crystal; space group; method; remark; result
VMnFe4Si2; R-3m; r2SCAN; -; "cell volume (hexagonal axes, 24 atoms) 259.0 Å³; volume per atom 10.79 Å³"
PtRh5Mg2B2; P4/mbm, No. 127; r2SCAN; -; "cell volume 264.0 Å³; number of atoms in the cell 20"
Mg2Si; Fm-3m; HSE12s; -; "cell volume 253.2 Å³; number of atoms in the cell 12"
Tl4TeSe4; C2/m, No. 12; r²SCAN+rVV10; -; "cell volume 522.9 Å³; number of atoms in the cell 18; volume per atom 29.05 Å³"
PtCaBa; Pnma, No. 62; r2SCAN; -; "cell volume 368.6 Å³; number of formula units Z 4"
Np6KO18; P1, No. 1; r²SCAN+U; -; cell volume (Z = 1) 451.2 Å³
Nb2Se3; P21/m, No. 11; GFN1-xTB (tight binding); -; "cell volume (Z = 2) 181.7 Å³; volume per atom 18.17 Å³"
Y2CuO2; I4/mmm; PBEsol; -; "cell volume 171.5 Å³; number of atoms in the cell 10; volume per atom 17.15 Å³"
InAsS3Se; P1, No. 1; HSE06; -; cell volume (Z = 1) 166.6 Å³
Ga7As6Sb; I-4m2; PET-OMat-S (machine-learned potential); -; "cell volume (Z = 2) 691.0 Å³; volume per atom 24.68 Å³"
W2RhZn; Pmma; r2SCAN; -; cell volume (Z = 20) 1183 Å³
Co3(PO4)2(OH)2; P-1; r²SCAN+U; -; "cell volume 169.8 Å³; number of atoms in the cell 17"
Si7C3; R3m, No. 160; PET-OMAD-S (machine-learned potential); -; cell volume (hexagonal axes, 30 atoms) 402.6 Å³
zinc-blende SiGe; F-43m, No. 216; LDA; -; cell volume (8 atoms) 164.7 Å³
Sc4CaB4ON2; P3m1, No. 156; r2SCAN; -; "cell volume 265.9 Å³; number of atoms in the cell 24; volume per atom 11.08 Å³"
Ir6CrTa; P4/mmm, No. 123; OFR2; -; "cell volume 113.6 Å³; number of formula units Z 1"
Bi2O3; P-3m1, No. 164; r2SCAN; -; "cell volume 76.82 Å³; number of atoms in the cell 5; volume per atom 15.36 Å³"
fluorite-type SiO2; Fm-3m, No. 225; PBEsol+D3; -; "cell volume 94.29 Å³; number of formula units Z 4; volume per atom 7.858 Å³"
B2SbAs; P-4m2, No. 115; AM05; -; cell volume (Z = 1) 62.81 Å³
BaAsS3; P21/c, No. 14; r²SCAN+rVV10; -; "cell volume 543.6 Å³; number of formula units Z 4"
MoLiRb5O6; P-42m, No. 111; r2SCAN; -; cell volume (Z = 1) 342.6 Å³
B2 AlCo; Pm-3m, No. 221; HSE06+D3; -; "cell volume (Z = 1) 22.38 Å³; volume per atom 11.19 Å³"
Ca3GeO5; I4/mcm, No. 140; rigid-ion Morse (force field); -; "cell volume 466.8 Å³; number of atoms in the cell 36"
GaScO3; R32, No. 155; LDA; -; "cell volume (hexagonal axes) 311.7 Å³; number of formula units Z 6"
BaMgRhZn2; P4/mmm; r2SCAN; -; cell volume (5 atoms) 120.1 Å³
AlIrRuHf; F-43m, No. 216; PET-OMat-S (machine-learned potential); -; "cell volume 247.5 Å³; number of atoms in the cell 16; volume per atom 15.47 Å³"
Ba2CoWO6; Fm-3m; HSE06; -; cell volume (Z = 4) 532.8 Å³
Cu6AsN; Fm-3m, No. 225; AM05; -; "cell volume (Z = 4) 570.9 Å³; volume per atom 17.84 Å³"
SnCdNa2S3Se; Cm, No. 8; PBEsol; -; "cell volume 436.4 Å³; number of formula units Z 2"
Mn4Mg4Si3Ge; I4mm, No. 107; PBEsol; not the ground state; "cell volume 365.9 Å³; number of formula units Z 2; volume per atom 15.25 Å³"
TiZrSe4; Cmmm, No. 65; PBEsol; -; "cell volume 286.7 Å³; number of atoms in the cell 12; volume per atom 23.89 Å³"
Mg2Sr3BaSb4; Cm, No. 8; r²SCAN+SOC; -; "cell volume 712.0 Å³; number of formula units Z 2"